{"compound": "orthorhombic Y2AgAl3", "space_group": "Fmmm", "method": "DFT (r2SCAN)", "cell volume (Z = 8) [Å³]": 1033}
{"compound": "Y2S3", "space_group": "P-3m1", "method": "r²SCAN+rVV10", "cell volume [Å³]": 125.9, "number of formula units Z": 1}
{"compound": "rhombohedral CrZnSn2O6", "space_group": "R3", "method": "SevenNet-l3i5 (machine-learned potential)", "cell volume (hexagonal axes) [Å³]": 366.0, "number of formula units Z": 3, "volume per atom [Å³]": 12.20}
{"compound": "tetragonal TaZn2Al", "space_group": "P4/mmm", "method": "DFT (r2SCAN)", "cell volume [Å³]": 59.60, "number of atoms in the cell": 4}
{"compound": "monoclinic Zr2Nb2C3", "space_group": "C2/m", "method": "DFT (r2SCAN)", "cell volume [Å³]": 193.2, "number of atoms in the cell": 14, "volume per atom [Å³]": 13.80}
{"compound": "cubic Cr", "space_group": "Fm-3m", "method": "MACE-MPA-0 (machine-learned potential)", "cell volume (4 atoms) [Å³]": 48.34}
{"compound": "Mg3Ge2O7", "space_group": "Cmc21", "method": "DFT (PBEsol)", "cell volume (48 atoms) [Å³]": 459.0}
{"compound": "monoclinic Cs5RbMn2O5", "space_group": "Cm", "method": "PBE+U", "cell volume (26 atoms) [Å³]": 715.0, "volume per atom [Å³]": 27.50}
{"compound": "rhombohedral Ga3Al2As5", "space_group": "R3m", "method": "PET-OMat-S (machine-learned potential)", "cell volume (hexagonal axes) [Å³]": 711.2, "number of formula units Z": 3, "volume per atom [Å³]": 23.71}
{"compound": "monoclinic Ta2CoSi2", "space_group": "C2/m", "method": "DFT (r2SCAN)", "cell volume [Å³]": 278.6, "number of formula units Z": 4}
{"compound": "InGaSe3", "space_group": "P21/m", "method": "PET-OMAD-S+D3(BJ) (machine-learned potential)", "cell volume [Å³]": 251.0, "number of atoms in the cell": 10}
{"compound": "tetragonal Nb2Al", "space_group": "I4/mmm", "method": "OFR2", "cell volume [Å³]": 102.7, "number of atoms in the cell": 6}